First-principles data

compound  symmetry  theory  result
Pd5Au2Hg2Sb  #65  r²SCAN  shear elastic modulus 18 GPa; Young's modulus (Y) 51 GPa
magnesium pyrovanadate (Mg2V2O7)  #12  r²SCAN  shear elastic modulus 45 GPa; Young's modulus (Y) 120 GPa
CFC-12 (CCl2F2)  #43  r²SCAN+D4  shear elastic modulus 3 GPa; Young's modulus (Y) 7 GPa
Cs4Zn2SnGeTe8  #22  r²SCAN+rVV10  shear elastic modulus 6 GPa; Young's modulus (Y) 16 GPa
Mg2Rh4Pt2B  #139  r²SCAN  shear elastic modulus 85.2 GPa; Young's modulus (Y) 224 GPa; Poisson ratio (ν) 0.32; mass per unit volume 11.4 g/cm³; bulk modulus B 203 GPa; elastic anisotropy index Aᵁ 0.08
ScGeTe3  P21/m  r²SCAN+rVV10  shear elastic modulus 10.4 GPa; Young's modulus (Y) 28.0 GPa; Poisson ratio (ν) 0.35; mass per unit volume 5.60 g/cm³; bulk modulus B 28.8 GPa; elastic anisotropy index Aᵁ 5.6
In3AlSb4  #215  r²SCAN+rVV10  shear elastic modulus 24 GPa; Young's modulus (Y) 63 GPa
YPdCuZn  #160  r²SCAN  shear elastic modulus 33.3 GPa; Young's modulus (Y) 88.8 GPa; Poisson ratio (ν) 0.33; mass per unit volume 7.45 g/cm³; bulk modulus B 85.7 GPa; elastic anisotropy index Aᵁ 0.70
Ca2TiWO6  P21/c  r²SCAN+U+rVV10  shear elastic modulus 87 GPa; Young's modulus (Y) 228 GPa
Ho2HfO2N2  #55  r²SCAN  shear elastic modulus 93 GPa; Young's modulus (Y) 239 GPa
SrIrGa2  P63/mmc  r²SCAN  shear elastic modulus 35.0 GPa; Young's modulus (Y) 91.4 GPa; Poisson ratio (ν) 0.30; mass per unit volume 8.01 g/cm³; bulk modulus B 72.8 GPa; elastic anisotropy index Aᵁ 0.59
Ca2Mg3Au2  #12  r²SCAN  shear elastic modulus 24.2 GPa; Young's modulus (Y) 62.4 GPa; Poisson ratio (ν) 0.29; mass per unit volume 5.46 g/cm³; bulk modulus B 48.4 GPa; elastic anisotropy index Aᵁ 0.75